Calculated properties

formula & symmetry & functional & calculated smallest direct gap from G0W0 with spin-orbit coupling [eV] & calculated difference between the direct and fundamental band gaps (G0W0+SOC) [eV] \\
\hline
Be2AlSbTe2 & Cc & G0W0@r2SCAN (with r2SCAN's spin-orbit coupling added) & 2.69 & 0.36 \\
tetragonal potassium monouranate (K$_{2}$UO$_{4}$) & I4/mmm & G0W0@r2SCAN (with r2SCAN's spin-orbit coupling added) & 4.69 & 0.27 \\
cubic rubidium calcium trifluoride (RbCaF$_{3}$) & Pm$\bar{3}$m & G0W0@r2SCAN (with r2SCAN's spin-orbit coupling added) & 11.16 & 0.13 \\
Sr3Co(CN)3 & P63/m & G0W0@r2SCAN (with r2SCAN's spin-orbit coupling added) & 2.43 & 0.34 \\
ZnInAsTe & Pmn21 & G0W0@r2SCAN (with r2SCAN's spin-orbit coupling added) & 1.15 & 0.00 \\